Calculations on Sc5SbTe5 [Cm] with rev-vdW-DF2 yield a theoretical bandgap energy of 0.00 eV.